Simulation summary

Crystal; Space group; System; Theory; Result
Y6AsSe5; C2/m; -; GGA-PBEsol; density of states within about 0.4 eV of the Fermi level 0.447 states/eV per atom
L12 VPt3; -; Ir atom occupying a Pt lattice site, 1 in 24; GGA-PBEsol; "density of states within about 0.4 eV of the Fermi level 1.020 states/eV per atom; spin polarisation near the Fermi level 62.16 %; net spin moment of the cell 9.362 μB; largest spin moment on one atom 1.404 μB"
MoW2H3; Cmcm; -; HSE06; "density of states within about 0.4 eV of the Fermi level 0.305 states/eV per atom; shear modulus (Hill average) 169.7 GPa; Young's modulus (Hill average) 431.6 GPa; highest zone-centre vibration of the computed cell 1085 cm⁻¹; energy of mixing from WH and MoH in the P63/mmc structure -1.929 meV/atom; Poisson's ratio (Hill average) 0.272"
NaLi2S9; Imm2; -; GGA-PBEsol; "density of states within about 0.4 eV of the Fermi level 0.223 states/eV per atom; highest zone-centre vibration of the computed cell 547.9 cm⁻¹"
Si8C7Ge; Pmm2; neutral C vacancy defect (site 3 of 5), 32-atom cell; HISS; density of states within about 0.4 eV of the Fermi level 0.065 states/eV per atom
Mg2Pd9In; P4/mmm; neutral In-on-Pd antisite (site 4 of 4), 24-atom cell; r2SCAN-L; density of states within about 0.4 eV of the Fermi level 0.674 states/eV per atom
Mg3Ag7Ga2; I4/mmm; -; GGA-PBEsol; density of states within about 0.4 eV of the Fermi level 0.265 states/eV per atom
CaMg2Cu4; I4/mmm; neutral Cu vacancy defect, 28-atom cell; rVV10; density of states within about 0.4 eV of the Fermi level 0.387 states/eV per atom